{"compound": "PdAlGe", "space_group": "F-43m", "method": "r2SCAN", "cell volume V [Å³]": 206.6, "number of formula units Z": 4}
{"compound": "PaSn2Br8", "space_group": "C2/m", "method": "r2SCAN+rVV10", "cell volume V [Å³]": 774.6, "number of atoms in the cell": 22}
{"compound": "AuBr2Cl", "space_group": "C2/m", "method": "r2SCAN+rVV10", "cell volume V [Å³]": 478.7, "number of atoms in the cell": 16}
{"compound": "Rb3AuSn4", "space_group": "Pmmn", "method": "r2SCAN", "cell volume V (16 atoms) [Å³]": 636.3}
{"compound": "Ta4NiIr7", "space_group": "C2/m", "method": "r2SCAN+rVV10+SOC", "cell volume V (Z = 2) [Å³]": 356.2}
{"compound": "GeSi3O8", "space_group": "Pmmm", "method": "PBEsol", "cell volume V [Å³]": 98.91, "number of formula units Z": 1}
{"compound": "AgP3", "space_group": "Pm-3m", "method": "PET-OMat-S (machine-learned potential)", "cell volume V (4 atoms) [Å³]": 65.14}
{"compound": "CsRb2I3", "space_group": "P-3m1", "method": "LDA", "cell volume V (6 atoms) [Å³]": 274.7}
{"compound": "Re3Ru2OsB9", "space_group": "P63mc", "method": "r2SCAN", "cell volume V [Å³]": 285.3, "number of atoms in the cell": 30}
{"compound": "Y2V2O7", "space_group": "Fd-3m", "method": "r2SCAN", "cell volume V [Å³]": 998.8, "number of atoms in the cell": 88, "volume per atom [Å³]": 11.35}
{"compound": "zincblende CdS", "method": "PBE", "cell volume V (Z = 4) [Å³]": 209.2}
{"compound": "ordered Hf0.25Ti0.75Se2", "space_group": "C2/m", "method": "r2SCAN", "cell volume V [Å³]": 545.1, "number of atoms in the cell": 24}
{"compound": "Al5As2Sb3", "space_group": "Imm2", "method": "PET-OMAD-S (machine-learned potential)", "cell volume V [Å³]": 529.3, "number of formula units Z": 2, "volume per atom [Å³]": 26.46}
{"compound": "CaY4Sb4Te", "space_group": "I4/mmm", "method": "PBEsol", "cell volume V [Å³]": 580.6, "number of formula units Z": 2, "volume per atom [Å³]": 29.03}
{"compound": "Ca4ZnSe5", "space_group": "R-3m", "method": "r2SCAN", "cell volume V (hexagonal axes, Z = 3) [Å³]": 739.3, "volume per atom [Å³]": 24.64}
{"compound": "Sn3SSe2", "space_group": "P-3m1", "method": "PBE", "cell volume V [Å³]": 161.3, "number of atoms in the cell": 6}
{"compound": "Ti4NbCo5", "space_group": "P4/mmm", "method": "SevenNet-0 (machine-learned potential)", "cell volume V (Z = 1) [Å³]": 134.5}
{"compound": "NiPt6Ge", "space_group": "P4/mmm", "method": "SevenNet-0 (machine-learned potential)", "cell volume V [Å³]": 120.1, "number of formula units Z": 1}
{"compound": "NbRu3", "space_group": "P63/mmc", "method": "HISS", "cell volume V [Å³]": 113.0, "number of atoms in the cell": 8, "volume per atom [Å³]": 14.13}
{"compound": "α-W", "method": "vdW-DF-cx", "cell volume V (2 atoms) [Å³]": 31.35}
{"compound": "TaNb6Pd", "space_group": "Pm-3", "method": "r2SCAN+SOC", "cell volume V (Z = 1) [Å³]": 143.0}
{"compound": "VRhAu", "space_group": "Cmcm", "method": "r2SCAN", "cell volume V [Å³]": 179.9, "number of formula units Z": 4}
{"compound": "WS2", "space_group": "P63/mmc", "method": "r2SCAN+D3(BJ)-ATM", "cell volume V (6 atoms) [Å³]": 109.2}
{"compound": "Pb6SSe4Te", "space_group": "P3m1", "method": "r2SCAN", "cell volume V [Å³]": 358.2, "number of atoms in the cell": 12, "volume per atom [Å³]": 29.85}